Computed values

[r²SCAN] Ti6Co16Si7 (space group Fm-3m, no. 225): rms displacement along one axis at 0 K (Ti) = 0.044 Å, rms displacement along one axis at 0 K (Co) = 0.037 Å, rms displacement along one axis at 0 K (Si) = 0.044 Å
[r2SCAN+rVV10] Ba5P2O2 (space group Ima2, no. 46): rms displacement along one axis at 0 K (Ba) = 0.044 Å, rms displacement along one axis at 0 K (P) = 0.061 Å, rms displacement along one axis at 0 K (O) = 0.071 Å
[r2SCAN+rVV10] CaBi2 (space group Cmcm): rms displacement along one axis at 0 K (Ca) = 0.058 Å, rms displacement along one axis at 0 K (Bi) = 0.038 Å
[r²SCAN] Ba2WO3F4 (space group Cc, no. 9): rms displacement along one axis at 0 K (Ba) = 0.039 Å, rms displacement along one axis at 0 K (W) = 0.029 Å, rms displacement along one axis at 0 K (O) = 0.061 Å, rms displacement along one axis at 0 K (F) = 0.068 Å
[r²SCAN] BaZnGe (space group P63/mmc, no. 194): rms displacement along one axis at 0 K (Ba) = 0.042 Å, rms displacement along one axis at 0 K (Zn) = 0.048 Å, rms displacement along one axis at 0 K (Ge) = 0.046 Å
[r²SCAN] Ba4GeP (space group P4/mmm): rms displacement along one axis at 0 K (Ba) = 0.046 Å, rms displacement along one axis at 0 K (Ge) = 0.050 Å, rms displacement along one axis at 0 K (P) = 0.060 Å
[r²SCAN] tetragonal PbTiO3: rms displacement along one axis at 0 K (Pb) = 0.034 Å, rms displacement along one axis at 0 K (Ti) = 0.039 Å, rms displacement along one axis at 0 K (O) = 0.060 Å
[r2SCAN+rVV10] Cs5GeAs3 (space group Pnma): rms displacement along one axis at 0 K (Cs) = 0.052 Å, rms displacement along one axis at 0 K (Ge) = 0.045 Å, rms displacement along one axis at 0 K (As) = 0.053 Å
[r²SCAN] CuAlTeSe (space group Cc): rms displacement along one axis at 0 K (Cu) = 0.053 Å, rms displacement along one axis at 0 K (Al) = 0.053 Å, rms displacement along one axis at 0 K (Te) = 0.038 Å, rms displacement along one axis at 0 K (Se) = 0.043 Å
[r²SCAN] Hf2N2Se (space group P63/mmc, no. 194): rms displacement along one axis at 0 K (Hf) = 0.027 Å, rms displacement along one axis at 0 K (N) = 0.050 Å, rms displacement along one axis at 0 K (Se) = 0.037 Å
[r2SCAN+rVV10] SrMg5Bi4 (space group P-3m1, no. 164): rms displacement along one axis at 0 K (Sr) = 0.046 Å, rms displacement along one axis at 0 K (Mg) = 0.066 Å, rms displacement along one axis at 0 K (Bi) = 0.038 Å